DFT results

DFT (PBEsol) run on AuKSe2 (P4/mbm) finished: unit cell volume = 216.8 Å³, number of atoms in the cell = 8, volume per atom = 27.10 Å³
MS0 run on ZnAu7 (Fm-3m) finished: unit cell volume (32 atoms) = 526.4 Å³, volume per atom = 16.45 Å³
r2SCAN meta-GGA run on AuNa (Fm-3m) finished: unit cell volume (Z = 4) = 206.0 Å³
PBE+U run on NiK2Se2O6 (R-3m) finished: unit cell volume (hexagonal axes, Z = 3) = 506.2 Å³, volume per atom = 15.34 Å³
r2SCAN meta-GGA run on Au4Ca3Sr2 (P21/c) finished: unit cell volume (18 atoms) = 502.2 Å³, volume per atom = 27.90 Å³
r2SCAN+D3(BJ) run on SiTe (C2) finished: unit cell volume (Z = 4) = 246.3 Å³, volume per atom = 30.79 Å³
r2SCAN meta-GGA run on LaScS2 (P4/mmm) finished: unit cell volume = 89.08 Å³, number of atoms in the cell = 4, volume per atom = 22.27 Å³
SevenNet-l3i5 (machine-learned potential) run on SbAsO5 (C2/c) finished: unit cell volume = 392.2 Å³, number of formula units Z = 4, volume per atom = 14.01 Å³
r2SCAN0 run on In8Sc7LaF48 (R-3) finished: unit cell volume (hexagonal axes) = 3126 Å³, number of atoms in the cell = 192, volume per atom = 16.28 Å³
r2SCAN meta-GGA run on Am2CeN3 (Immm) finished: unit cell volume = 191.4 Å³, number of atoms in the cell = 12
AM05 run on Al3GaP3As (Amm2) finished: unit cell volume = 336.8 Å³, number of atoms in the cell = 16
DFT (PBEsol) run on Pd4VHf5 (Cmmm) finished: unit cell volume (Z = 2) = 355.2 Å³
SevenNet-l3i5 (machine-learned potential) run on Cu3AuMg2 (R-3m) finished: unit cell volume (hexagonal axes, 18 atoms) = 281.2 Å³
PBE+D3(BJ) run on InGaS2 (R3m) finished: unit cell volume (hexagonal axes) = 284.6 Å³, number of atoms in the cell = 12
r2SCAN meta-GGA run on Fr2AsOCl4F (I4mm) finished: unit cell volume (18 atoms) = 531.9 Å³
r2SCAN meta-GGA run on Sn2Se3 (R-3) finished: unit cell volume (hexagonal axes) = 857.1 Å³, number of atoms in the cell = 30
TM run on Al4Ti3Ru (P4/mmm) finished: unit cell volume = 122.0 Å³, number of atoms in the cell = 8
PET-OMat-S (machine-learned potential) run on CoNi3Cu2 (P3m1) finished: unit cell volume = 66.41 Å³, number of formula units Z = 1
r2SCAN+SOC run on Tl3BiSe4 (I4/mmm) finished: unit cell volume (Z = 2) = 448.7 Å³
vdW-DF run on Tl2AlZn3Y3La3 (Imm2) finished: unit cell volume (24 atoms) = 670.1 Å³
r2SCAN meta-GGA run on TlIF6 (R-3m) finished: unit cell volume (hexagonal axes) = 452.2 Å³, number of formula units Z = 3
DFT-LDA run on Li2LaS3 (P-3m1) finished: unit cell volume = 114.9 Å³, number of atoms in the cell = 6
PBE+D3(BJ) run on TiSSe (P3m1) finished: unit cell volume (3 atoms) = 58.10 Å³
DFT (PBEsol) run on CaBa4Ge2 (C2/c) finished: unit cell volume = 1063 Å³, number of formula units Z = 4